compound, symmetry, functional, result
Tl5PSe4Cl2, "Amm2, #38", r2SCAN+rVV10, cell volume 726.2 Å³; number of formula units Z 2
GaAl5As6, "P-4m2, #115", SCAN+rVV10, cell volume (Z = 1) 272.3 Å³